Calculated properties

r²SCAN+D3(BJ) run on MgPbBr4 in P2/m finished: unit cell volume (Z = 1) = 186.2 Å³, volume per atom = 31.03 Å³
PET-OMATPES (a learned potential that was trained on r²SCAN), at its own relaxed structure and not DFT's run on inverse spinel iron orthotitanate in Imma (remark: in space group Pnma) finished: conventional cell volume (Z = 4) = 304.4 Å³, volume per atom = 10.87 Å³
LDA run on LiSeAsS in Cm finished: volume of the unit cell (Z = 2) = 151.2 Å³, volume per atom = 18.90 Å³
vdW-DF run on Ir5Ni in P4/mmm finished: cell volume V (Z = 1) = 86.59 Å³
r²SCAN+rVV10 run on Hg3ZnTe4 in I-42m finished: cell volume V = 526.6 Å³, number of atoms in the cell = 16, volume per atom = 32.91 Å³
LDA run on lead sulfite (PbSO3) in P21/m finished: cell volume = 138.4 Å³, number of formula units Z = 2
PBEsol run on Rh2Sn3Pb in Fmm2 finished: unit cell volume = 478.2 Å³, number of formula units Z = 4
PBEsol run on bismuth scandate (BiScO3) in R-3c finished: unit cell volume (hexagonal axes, 30 atoms) = 389.2 Å³
LDA run on CdSnSe2 in P-6m2 finished: cell volume V (Z = 2) = 253.1 Å³
PET-MAD-S 1.6 (machine-learned potential) run on Fr3As in P63/mmc finished: unit cell volume (8 atoms) = 424.5 Å³
r2SCAN run on Pt2Zn3Al in Fd-3m finished: volume of the conventional unit cell (Z = 16) = 1468 Å³
r2SCAN run on CaMgMo3O8 in P63mc finished: unit cell volume = 308.9 Å³, number of atoms in the cell = 26
r²SCAN+SOC run on Rb2LiIrI6 in P-3m1 finished: unit-cell volume = 394.4 Å³, number of atoms in the cell = 10
PET-OMAD-S (machine-learned potential) run on B1 lead telluride finished: cell volume V (8 atoms) = 267.1 Å³
r2SCAN run on Nb3Mo7 in C2/m finished: volume of the unit cell = 325.0 Å³, number of atoms in the cell = 20
r²SCAN+rVV10 run on CsLiZrSe3 in P21/m finished: cell volume (12 atoms) = 341.3 Å³
r2SCAN run on CrAu4 in I4/m finished: volume of the unit cell = 170.6 Å³, number of atoms in the cell = 10
r²SCAN+D4 run on N2S7O5 in P1 finished: cell volume V (Z = 1) = 268.0 Å³
PET-OMat-S (machine-learned potential) run on lithium orthoniobate (Li3NbO4) in I-42m finished: volume of the unit cell (16 atoms) = 189.3 Å³
r2SCAN run on CoPt9Zn2 in P4/mmm finished: unit cell volume (12 atoms) = 175.8 Å³, volume per atom = 14.65 Å³
rSCAN run on ordered AlP0.5As0.5 in Cm finished: volume of the unit cell (16 atoms) = 346.2 Å³, volume per atom = 21.64 Å³
PET-OMat-S (machine-learned potential) run on Nb4Mn4Ni4Al3Ga in P-43m finished: unit cell volume = 216.1 Å³, number of formula units Z = 1
PBEsol run on NbWB in P21/m finished: cell volume (Z = 2) = 76.27 Å³
r2SCAN run on AgAu12Al6 in R-3 finished: cell volume (hexagonal axes) = 985.5 Å³, number of formula units Z = 3, volume per atom = 17.29 Å³